DFT results

Crystal; Symmetry; Functional; Remark; Magnetic moment per formula unit [μB]
lithium manganese oxide Li₆Mn₂O₇; C2/m, no. 12; PBE+U; -; 0.00
vanadium ruthenium silicide VRuSi; P-62m, no. 189; r2SCAN+rVV10; another spin order may be lower; 1.19
Pa2AsS; R-3m; r2SCAN meta-GGA; -; 0.00
Ta4GaSiB4; P2/c; r2SCAN meta-GGA; -; 0.00
titanium vanadium boride Ti₂VB₂; Immm, no. 71; r2SCAN meta-GGA; -; 0.00
potassium copper zirconium selenide KCuZrSe₃; Cmcm, no. 63; r2SCAN meta-GGA; -; 0.00
Sc₃TiRh₄SbTe₃; P-42m, no. 111; r2SCAN meta-GGA; -; 0.00
MnInTeO6; Pc; r2SCAN+U; -; 0.00
Na₂(HSO₄)₂·H₂O; P1, no. 1; r2SCAN+rVV10; -; 0.00
indium niobium oxide InNbO₂; P-6m2, no. 187; r2SCAN+rVV10; -; 0.00
NiSnTe; F-43m; DFT (PBEsol); -; 0.00
CsLiCd2S3; P2221; r2SCAN meta-GGA; -; 0.00